Computed values

According to r2SCAN, PbLa2Nb2O9 (I4/mmm) has a formation energy of -3.1 eV per atom.
At the r2SCAN level, tetragonal YB2C (P42/mbc) shows a formation energy of -0.6 eV per atom.
According to HSE06, fluorite-type PtSn2 (Fm-3m) (remark: doubtful: it includes the strain energy of another functional's geometry) has a formation energy of -0.5 eV per atom.
At the r2SCAN level, Hf4Pt2NiPdGe4 (Cm) shows a formation energy of -0.9 eV per atom.
At the r²SCAN+U level, triclinic Nd5Co2O12 (neodymium cobalt oxide) (P1) shows a formation energy of -2.8 eV per atom.
According to PBEsol, hexagonal W4TiN5 (tungsten titanium nitride) (P-6m2) has a formation energy of -0.6 eV per atom.
According to r²SCAN+rVV10, trigonal RbErGeBr6 (P312) has a formation energy of -1.6 eV per atom.
At the SCAN+rVV10 level, hexagonal Ba2Mg6Si3 (barium magnesium silicide) (P-62m) (remark: doubtful: it includes the strain energy of another functional's geometry) shows a formation energy of -0.3 eV per atom.
According to HSE06, tetragonal Ti-Nb-In compound TiNb5In2 (I4/mmm) has a formation energy of -0.1 eV per atom.
At the r2SCAN level, rhombohedral NaMgZnBO3Br2 (R3) shows a formation energy of -2.2 eV per atom.
According to r²SCAN-L, hexagonal AgGeSb (P63mc) has a formation energy of 0.2 eV per atom.
According to r2SCAN, monoclinic Ni-Ir-Ga compound Ni3IrGa2 (P2/m) has a formation energy of -0.3 eV per atom.